Simulation summary

Task: estimate the DFT-r2SCAN result for CsHf2(PO4)3 [R-3c].
Answer: formation energy per atom -3.0 eV/atom

Q: What does DFT-r2SCAN give for Hf14ZrTaO32 [P1, No. 1]?
A: The formation energy per atom is -3.7 eV/atom.

Task: estimate the DFT-r2SCAN result for La8C8Cl5 [P21/c, No. 14].
Answer: formation energy per atom -1.3 eV/atom

Task: estimate the DFT-r2SCAN result for Zr6CoAs2 [P-62m, No. 189].
Answer: formation energy per atom -0.8 eV/atom

Q: What does r2SCAN+rVV10 give for Ba5Sb8S17 [C2/c, No. 15]?
A: The formation energy per atom is -1.1 eV/atom.

Q: What does r2SCAN+rVV10 give for RbKNp2Cl8 [P-1, No. 2]?
A: The formation energy per atom is -2.4 eV/atom.

Task: estimate the DFT-r2SCAN result for Ni2WAl [P-1, No. 2].
Answer: formation energy per atom -0.3 eV/atom

Task: estimate the MACE-MPA-0+D3(BJ) (machine-learned potential) result for KInC2O6 [R-3].
Answer: formation energy per atom -1.8 eV/atom

Q: What does r2SCAN+rVV10 give for NbCo2 [C2/m, No. 12]?
A: The formation energy per atom is 0.0 eV/atom.
Experiment gives NbCo2 (Fd-3m) a formation enthalpy of -13.7 kcal/mol (298 K).

Task: estimate the DFT-r2SCAN result for KLiO [Cmce, No. 64].
Answer: formation energy per atom -1.6 eV/atom

Task: estimate the HSEsol result for Ag2Ga2Te3S [C2, No. 5].
Answer: formation energy per atom -0.4 eV/atom

Task: estimate the rVV10 result for ScAl3S4F4 [P3m1, No. 156].
Answer: formation energy per atom -2.3 eV/atom

Q: What does DFT-r2SCAN give for LiVO2 [Fd-3m, No. 227]?
A: The formation energy per atom is -2.5 eV/atom.

Task: estimate the DFT-HSE06 result for potassium zirconium fluoride [C2/c, No. 15].
Answer: formation energy per atom -3.6 eV/atom

Task: estimate the DFT-r2SCAN result for Pb2ZrF8 [Pnma, No. 62].
Answer: formation energy per atom -3.3 eV/atom

Task: estimate the DFT-r2SCAN result for Pd7As2Te [I4/mmm, No. 139].
Answer: formation energy per atom -0.3 eV/atom

Q: What does DFT-r2SCAN give for MgAg2Zn2 [P4/mbm, No. 127]?
A: The formation energy per atom is 0.0 eV/atom.

Task: estimate the DFT-r2SCAN result for CaMg3Si3O10 [P-1].
Answer: formation energy per atom -3.1 eV/atom

Q: What does DFT-r2SCAN give for Na2La2PtO6 [C2, No. 5]?
A: The formation energy per atom is -2.4 eV/atom.

Q: What does SCAN give for CsRbAgBi [P21/m, No. 11]?
A: The formation energy per atom is -0.4 eV/atom.

Q: What does DFT-r2SCAN give for MgNi10Fe14O32 [C2/m, No. 12]?
A: The formation energy per atom is -1.6 eV/atom.

Task: estimate the DFT-r2SCAN result for Ba4PtIr2O12 [C2/m, No. 12].
Answer: formation energy per atom -1.8 eV/atom

Q: What does PET-MAD-S 1.6 (machine-learned potential) give for Sn5C3Ge2 [P3m1, No. 156]?
A: The formation energy per atom is 0.7 eV/atom.

Task: estimate the r2SCAN+rVV10 result for HfPt2SSe5 [P3m1, No. 156].
Answer: formation energy per atom -0.8 eV/atom

Q: What does PET-OMAD-S (machine-learned potential) give for InGa3N3As [Cm, No. 8]?
A: The formation energy per atom is -0.2 eV/atom.

Task: estimate the PET-OMat-S (machine-learned potential) result for LiGeP [R3m].
Answer: formation energy per atom -0.3 eV/atom

Task: estimate the DFT-PBEsol result for CoNi3Mn2 [P2/m, No. 10] (remark: not the ground state).
Answer: formation energy per atom 0.0 eV/atom

Q: What does DFT-r2SCAN give for LaPd2BiAs [P4/nmm, No. 129]?
A: The formation energy per atom is -0.9 eV/atom.

Q: What does r2SCAN+rVV10 give for CeScCdH7 [P4/nmm]?
A: The formation energy per atom is -0.3 eV/atom.

Q: What does r2SCAN+rVV10 give for 1T-germanium disulphide [P-3m1, No. 164]?
A: The formation energy per atom is -0.3 eV/atom.
Experimentally, GeS2 (phase not stated) has a formation enthalpy of -125.4 kJ/mol (298 K).

Q: What does BEEF-vdW give for In2NbVO8 [I-4]?
A: The formation energy per atom is -2.1 eV/atom.

Task: estimate the DFT-r2SCAN result for Zr4NbC5 [I4/mmm, No. 139].
Answer: formation energy per atom -0.9 eV/atom